Q: What does r2SCAN meta-GGA give for BeCdGe$_{2}$As$_{4}$ [I$\bar{4}$2m]?
A: The volume of the unit cell (Z = 2) is 357.9 Å³ and the volume per atom is 22.37 Å³.

Task: estimate the DFT-LDA result for Co$_{2}$NiGa [P4/mmm].
Answer: cell volume V (Z = 1) 43.06 Å³

Task: estimate the DFT (PBEsol) result for ZnC$_{4}$H$_{4}$Se$_{4}$ [C2].
Answer: cell volume 473.4 Å³ and number of formula units Z 2

Task: estimate the r2SCAN meta-GGA result for BaIr$_{2}$BP [P4/mmm].
Answer: unit cell volume (Z = 2) 188.3 Å³

Q: What does r2SCAN meta-GGA give for Au$_{4}$MnSe$_{4}$ [I$\bar{4}$2m]?
A: The cell volume is 427.8 Å³ and the number of atoms in the cell is 18.

Q: What does r2SCANh give for Cd$_{8}$Sn$_{4}$Ge$_{4}$SbP$_{15}$ [P1]?
A: The cell volume V is 777.9 Å³ and the number of formula units Z is 1.

Task: estimate the DFT (PBEsol) result for ZnN2H4S [P21].
Answer: unit cell volume (Z = 2) 159.9 Å³

Q: What does r2SCAN+rVV10 give for Li$_{2}$SnSe$_{3}$ [Cc]?
A: The volume of the conventional unit cell is 605.8 Å³ and the number of formula units Z is 4.